Simulation summary

Q: What does AM05 give for face-centered cubic aluminum?
A: The longitudinal speed of sound is 7.01 km/s, the transverse speed of sound is 3.65 km/s and the Debye temperature is 480 K.
Experiment gives Al (Fm-3m) a longitudinal speed of sound of 6420 m/s (298 K, rolled), a transverse speed of sound of 3.1 km/s (273 K) and a Debye temperature of 428 K (low-temperature value).

Task: estimate the r2SCAN meta-GGA result for Rh2NbGe (space group I4/mmm).
Answer: mean Bader basin volume (Rh) 15.9 Å³, mean Bader basin volume (Nb) 12.5 Å³ and mean Bader basin volume (Ge) 14.6 Å³

Task: estimate the r2SCAN with HSE06 band edges result for Mg on Ge's site in MgGeAs2 (space group I-42d) (remark: further charges may be stable).
Answer: unpaired electrons (charge -1) 1 and unpaired electrons (charge -2) 0.00

Q: What does HSE03+SOC give for cubic AlRuSc$_{2}$ (space group No. 225)?
A: The density of states within about 0.2 eV of the Fermi level is 0.490 states/eV per atom and the mean Fermi velocity is 4.934 10⁵ m/s.

Q: What does r2SCAN+rVV10 give for a TiSi$_{2}$(111) [Fddd]/Gd$_{2}$BiO$_{2}$(103) junction?
A: The work of separation is 1.09 J/m², the shortest distance across is 1.71 Å and the contact potential is 0.814 eV.

Q: What does r2SCAN meta-GGA give for rhombohedral AlYCO (space group No. 166)?
A: The mean electron mass is 0.43 electron masses.

Task: estimate the r2SCAN+rVV10 result for Cs2CeSnS4 (space group P2/m).
Answer: energy above hull 83 meV/atom, cohesive energy 4.20 eV/atom, density 4.49 g/cm³ and formation energy with spin-orbit coupling -1.488 eV/atom

Q: What does r2SCAN meta-GGA give for the 193Ir Mössbauer spectrum of FeCo7Ir2 (space group P-1)?
A: The isomer shift against Ir metal (Ir) is 0.92 mm/s.

Task: estimate the DD-r2SCANH result for monoclinic BiPbO$_{2}$F (space group No. 11) (-1.5% axial strain in the [001] direction).
Answer: theoretical band gap 4.00 eV

Task: estimate the r2SCAN meta-GGA result for orthorhombic BaZnF$_{4}$ (barium zinc fluoride) (space group No. 36).
Answer: highest mode slope 11.0 cm-1/GPa, highest mode Gruneisen parameter 1.31, least Gruneisen parameter of modes from 50 cm-1 0.07 and bulk modulus 58 GPa

Q: What does r2SCAN meta-GGA give for rhombohedral Ni$_{3}$Sc (space group No. 166)?
A: The shear modulus is 71.6 GPa, the Young's modulus is 188 GPa, the Poisson ratio is 0.31, the density is 7.12 g/cm³, the hydrostatic bulk modulus is 167 GPa and the universal anisotropy index is 0.27.

Q: What does r2SCAN+rVV10 give for Al-terminated 211 MAX-type Ti$_{2}$AlC(0001) with a CuPd(110) overlayer (remark: this method failed its lab check)?
A: The work of separation is 4.01 J/m², the work of adhesion (at most twice the metal's surface energy) is 3.90 J/m² and the contact angle is 0 degrees.

Task: estimate the DFT (PBEsol) result for trigonal CsGeO$_{6}$Cl (space group No. 149).
Answer: static permittivity 9.5

Q: What does r2SCAN meta-GGA give for triclinic IrBaO$_{4}$ (space group No. 2)?
A: The mean spins with what they induce (Ir) is 1 μB.

Task: estimate the r2SCAN+U+rVV10 result for Tl2MnBr4Cl (space group P4/mmm).
Answer: field gradient Vzz (Cl) 15.6 ×10²¹ V/m², field gradient's asymmetry (Cl) 0.00, quadrupole coupling size (Cl) 30.9 MHz and highest NQR line (Cl) 15.4 MHz

Q: What does r2SCAN with HSE06 band edges give for Cl on O's site in witherite (BaCO3) (space group Pnma) (site 4c at 0.09 0.25 0.6, in the growth that favours it most)?
A: The formation energy with Fermi level at valence band top (charge +1) is -0.27 eV, the formation energy with Fermi level at valence band top (charge 0) is 2.67 eV and the formation energy with Fermi level at valence band top (charge -1) is 6.34 eV.

Q: What does r2SCAN meta-GGA give for Ni4BiSb12 (space group Im-3)?
A: The bulk modulus is 81 GPa.

Q: What does r2SCAN meta-GGA give for ThCr2Si2-type Zn$_{2}$BaP$_{2}$?
A: The highest mode slope is 5.2 cm-1/GPa, the highest mode Gruneisen parameter is 1.03, the least Gruneisen parameter of modes from 50 cm-1 is 0.96 and the bulk modulus is 60 GPa.

Q: What does r2SCAN meta-GGA give for tetragonal Al$_{2}$Fe$_{2}$CaC (space group No. 123)?
A: The shear modulus is 79.5 GPa, the Young's modulus is 189 GPa, the Poisson ratio is 0.19, the density is 4.15 g/cm³, the hydrostatic bulk modulus is 98.6 GPa and the universal anisotropy index is 0.19.

Task: estimate the r2SCAN meta-GGA result for orthorhombic Y$_{3}$PSe$_{2}$ (space group No. 71).
Answer: interband ε2 (0.5 eV) 28, interband ε2 (0.75 eV) 5.0, interband ε2 (1 eV) 8.5, interband ε2 (1.25 eV) 7.8, interband ε2 (1.5 eV) 3.7 and interband ε2 (2 eV) 1.9

Q: What does r2SCAN meta-GGA give for MgIr4Zn8 (space group I4/mmm)?
A: The electrons per atom (filled shells, Ir 5d) is 8.6, the band centre from the Fermi level (filled shells, Ir 5d) is -2.75 eV, the electrons per atom (filled shells, Zn 3d) is 10 and the band centre from the Fermi level (filled shells, Zn 3d) is -7.42 eV.

Q: What does BEEF-vdW give for Nb replacing Se in β-indium monoselenide (1 out of 16) (remark: doubtful: it includes the strain energy of another functional's geometry)?
A: The substitution energy is 4.57 eV.

Q: What does DFT (PBEsol) give for hexagonal Al$_{3}$AuY$_{3}$Ge$_{2}$ (space group No. 189)?
A: The lowest optical phonon at the zone centre (negative if imaginary) is 71.60 cm⁻¹.

Task: estimate the r2SCAN meta-GGA result for monoclinic TlAuCs (space group No. 14).
Answer: states at the Fermi level per eV per atom of its element (Au 5d) 0.051, states at the Fermi level per eV per atom of its element (Tl 6s) 0.041 and states at the Fermi level per eV per atom of its element (Tl 6p) 1.09